{"formula": "KInSTe", "sg": "Cc, no. 9", "xc": "sX-LDA", "unit-cell volume (16 atoms) [Å³]": 517.4}
{"formula": "BiAlO3", "sg": "P6_3/mmc, no. 194", "xc": "r2SCAN", "volume of the conventional unit cell (10 atoms) [Å³]": 128.0}